Calculated properties

Crystal & Symmetry & Functional & Remark & Result \\
\hline
Ca2MgAg4In3 & P-4m2 & HSEsol & - & cell volume 232.4 Å³; number of atoms in the cell 10 \\
Ge2STe & R3m & MACE-MPA-0 (machine-learned potential) & - & cell volume V (hexagonal axes) 296.4 Å³; number of formula units Z 3; volume per atom 24.70 Å³ \\
ZnCdC$_{2}$O$_{6}$ & R-3, No. 148 & PBE+D3 & - & cell volume (hexagonal axes) 322.3 Å³; number of atoms in the cell 30 \\
V$_{4}$O$_{9}$ & Pnma, No. 62 & r2SCAN+U & - & unit cell volume (52 atoms) 604.2 Å³ \\
Ga$_{5}$PAs$_{3}$Sb & R3m, No. 160 & PBEsol & - & conventional cell volume (hexagonal axes, 30 atoms) 698.4 Å³; volume per atom 23.28 Å³ \\
Ga$_{3}$AsSb$_{2}$ & F222, No. 22 & r²SCAN & - & volume of the unit cell 526.5 Å³; number of formula units Z 4; volume per atom 21.94 Å³ \\
CaScB$_{4}$ & P6/mmm, No. 191 & HSE06 & - & conventional cell volume (Z = 1) 66.10 Å³ \\
palladium(II) bromide (PdBr$_{2}$) & C2/c, No. 15 & PBE+D3(BJ) & - & cell volume (Z = 4) 321.4 Å³ \\
zirconium tin carbide MAX phase & - & r2SCAN+SOC & - & cell volume (8 atoms) 144.6 Å³; volume per atom 18.07 Å³ \\
Nb10Pb7 & P-31m & r²SCAN & - & unit cell volume 360.5 Å³; number of atoms in the cell 17 \\
MgGa(CN2)2(OH) & Cc & r2SCANh & - & volume of the conventional unit cell (80 atoms) 831.2 Å³; volume per atom 10.39 Å³ \\
Ag$_{2}$GaAlTe$_{4}$ & I-4, No. 82 & r2SCAN+rVV10 & - & volume of the unit cell 484.2 Å³; number of formula units Z 2 \\
BiSb$_{2}$Te$_{3}$ & P-3m1, No. 164 & HSE06+D3 & - & cell volume V 370.7 Å³; number of formula units Z 2; volume per atom 30.89 Å³ \\
MgZr$_{2}$N & C2/m, No. 12 & PBEsol & - & conventional cell volume 140.6 Å³; number of atoms in the cell 8 \\
YTaN2O & P3221 & MACE-MPA-0 (machine-learned potential) & - & unit cell volume (15 atoms) 191.2 Å³ \\
LuTaN$_{2}$ & P6$_{3}$/mmc, No. 194 & MS2 & doubtful: the cell isn't fully relaxed & unit-cell volume (8 atoms) 91.32 Å³; volume per atom 11.42 Å³ \\
BiScSe2 & R-3m & r2SCAN+rVV10 & - & conventional cell volume (hexagonal axes) 327.1 Å³; number of formula units Z 3 \\
MgHgF$_{4}$ & Cmmm, No. 65 & LDA & - & unit cell volume (12 atoms) 161.2 Å³ \\
AgBi$_{4}$Te$_{7}$ & P-3m1, No. 164 & HSE06+D3 & - & unit cell volume 364.8 Å³; number of atoms in the cell 12 \\
Ba$_{2}$SrMg$_{2}$As$_{4}$ & C2/m, No. 12 & r2SCAN+SOC & - & volume of the conventional unit cell (18 atoms) 514.7 Å³; volume per atom 28.59 Å³ \\
monoclinic wolframite scandium niobate & - & PET-OMAD-S (machine-learned potential) & - & cell volume V (12 atoms) 138.1 Å³; volume per atom 11.51 Å³ \\
Ba$_{2}$ScFeO$_{6}$ & Fm-3m, No. 225 & SevenNet-0 (machine-learned potential) & not the ground state & volume of the unit cell 533.4 Å³; number of formula units Z 4 \\
rock-salt sodium bromide & - & r²SCAN & - & cell volume (Z = 4) 210.4 Å³ \\
germanium dioxide (GeO$_{2}$) & Fm-3m, No. 225 & rigid-ion Morse (force field) & - & cell volume 107.3 Å³; number of formula units Z 4 \\